Calculated properties

GGA-PBEsol predicts that tetragonal KNi2Be4As2 (P4/mmm) has a total magnetic moment of 0.00 μB per formula unit.
r2SCAN+U+rVV10 predicts that orthorhombic Na2MnBr2Cl2 (Cmmm) has a total magnetic moment per formula unit of 0.00 μB.
r²SCAN gives rhombohedral Fe7Ge4 (R-3m) (remark: the magnetic order is undecided) a magnetic moment of 0.00 μB per formula unit.
HSE gives cubic Rb2TlAlF6 (Fm-3m) a total magnetic moment of 0.00 μB per formula unit.